[DFT-r2SCAN] BiCsO3Sr (space group P213): total spin moment = 0.00 μB/formula unit
[DFT-r2SCAN] Co3FeS4 (space group P-42m) (remark: the magnetic order is undecided): magnetic moment = 0.00 μB per formula unit
[DFT-HSE06] Fe2NiSn (space group F-43m) (remark: another spin order may be lower): total magnetic moment = 6.02 μB per formula unit
[DFT-PBEsol] Co2MnSn (space group P4/mmm): total spin moment = 5.00 μB per formula unit
[DFT-r2SCAN] AlBaO4Pr (space group Cmcm) (remark: another spin order may be lower): total magnetic moment per formula unit = 2.00 μB
[r²SCAN+U] Mg4O5V (space group I4/m): magnetic moment = 0.00 μB/formula unit
[rev-vdW-DF2] Ge2S3SeSn2 (space group Pm): net magnetic moment = 0.00 μB/formula unit
[DFT-HSE06] CrTi2O5 (space group C2/c): net magnetic moment = 2.0 μB/formula unit
[r²SCAN+U] Mg30NbNiO32 (space group P4/mmm): net moment = 1.00 μB/formula unit
[LDA (VWN)] MnRu2Co (space group P3m1): total magnetic moment = 0.00 μB per formula unit
[DFT-PBEsol] TiNb3VTe2Se6 (space group P63/mmc) (remark: the magnetic order is undecided): net moment = 0.14 μB/formula unit
[r²SCAN+rVV10] Mn2B2C10O11Br2 (space group C2/c): magnetic moment per formula unit = 0.00 μB
[DFT-r2SCAN] SeSi4Ti3 (space group I-4m2): total spin moment = 0.00 μB/formula unit
[r²SCAN+rVV10] ScSbTe3 (space group R3m): total magnetic moment = 0.00 μB per formula unit
[AM05] CoNiPt2 (space group Pmmm): total magnetic moment = 3.20 μB per formula unit
[DFT-r2SCAN] Bi2S2Se (space group P-3m1): net magnetic moment = 0.00 μB per formula unit
[r²SCAN+D4] AgF4H3 (space group C2/m): net magnetic moment = 0.00 μB/formula unit
[DFT-r2SCAN] CrB-type GaSc (remark: the magnetic order is undecided): total magnetic moment per formula unit = 0.19 μB
[DFT-r2SCAN] EuAlF6 (space group Fm-3m): net magnetic moment = 6.0 μB/formula unit
[r²SCAN+rVV10] Ba3O4Zn (space group Pnma): net moment per formula unit = 0.00 μB
[DFT-r2SCAN] Cu3EuNi2 (space group P6/mmm): magnetic moment per formula unit = 6.69 μB
[r²SCAN+U] LiAg2CoF6 (space group P-1): total magnetic moment = 0.00 μB per formula unit
[PBE+U] Cr3Li4NiO8 (space group C2/m): total spin moment = 10.00 μB per formula unit
[DFT-r2SCAN] B20 manganese monosilicide: total magnetic moment = 2.02 μB per formula unit